## As4IN in P3m1
DFT-LDA results
volume of the conventional unit cell (12 atoms): 238.0 Å³

## NNi3Zn in Pm-3m
r2SCAN meta-GGA results
unit cell volume (Z = 1): 51.65 Å³